Calculated properties

[r²SCAN] In7Te (space group Fm-3m) (remark: has imaginary modes; without LO-TO splitting): highest-frequency Γ mode without LO–TO splitting = 105 cm-1